Formula  Symmetry  Theory  Remark  Result
F6LiPdZn  P42nm  r²SCAN  -  energy above the convex hull 26 meV/atom; energy of cohesion 3.60 eV per atom; calculated density 4.75 g/cm³
RbLiTiTe3  P21/m  r2SCAN+rVV10  -  energy above the convex hull 41 meV/atom; energy of cohesion 3.51 eV per atom; calculated density 4.77 g/cm³; E_form (SOC) -1.021 eV per atom
Dy3NTe3  P21/c  r2SCAN+rVV10  4f levels left out  energy above the convex hull 0.0 meV/atom; calculated density 7.54 g/cm³; E_form (SOC) -1.781 eV per atom
I6TiV  P-31m  r2SCAN+U+rVV10  -  energy above the convex hull 11 meV/atom; calculated density 4.95 g/cm³; E_form (SOC) -0.736 eV per atom